{"formula": "Li8Cr", "sg": "I4/mmm, No. 139", "xc": "HSE06", "unit-cell volume [Å³]": 353.5, "number of atoms in the cell": 18, "volume per atom [Å³]": 19.64}
{"formula": "Mo2WSe6", "sg": "Cm, No. 8", "xc": "rev-vdW-DF2", "unit cell volume [Å³]": 369.6, "number of atoms in the cell": 18}
{"formula": "TaIrGe", "sg": "F-43m", "xc": "rSCAN", "unit cell volume [Å³]": 213.7, "number of formula units Z": 4}
{"formula": "Sr10O(PO4)6", "sg": "P3", "xc": "r2SCAN", "volume of the unit cell (41 atoms) [Å³]": 597.4}
{"formula": "InSr2NaI2Br4", "sg": "P1, No. 1", "xc": "r2SCAN+D3(BJ)", "unit-cell volume [Å³]": 385.0, "number of formula units Z": 1}
{"formula": "SnAl5Cu3Ag6", "sg": "Fmm2, No. 42", "xc": "rVV10", "unit-cell volume [Å³]": 1023, "number of formula units Z": 4}
{"formula": "In3Co2Zr3", "sg": "P-62m, No. 189", "xc": "r2SCAN", "unit-cell volume (8 atoms) [Å³]": 150.4, "volume per atom [Å³]": 18.80}
{"formula": "nevskite (BiSe)", "xc": "LDA", "unit cell volume [Å³]": 338.8, "number of atoms in the cell": 12}